Computed values

| crystal | symmetry | system | method | remark | result |
|---|---|---|---|---|---|
| GeO6Te2 | P21/c | germanium on the tellurium site | r2SCAN with HSE06 band edges | further charges may be stable | zero phonon line (hole capture at charge -1) 3.02 eV; relaxation energy (hole capture at charge -1) 1.30 eV; mean phonon energy (hole capture at charge -1) 49 meV; lower bound on the Huang Rhys factor (hole capture at charge -1) 26.4; classical barrier to nonradiative capture (hole capture at charge -1) 0.56 eV; emission peak if radiative (hole capture at charge -1) 1.72 eV |
| AgPdSn4 | P4/mmm | - | MACE-MPA-0 (machine-learned potential) | - | lowest optical phonon at the zone centre (negative if imaginary) 49.89 cm⁻¹ |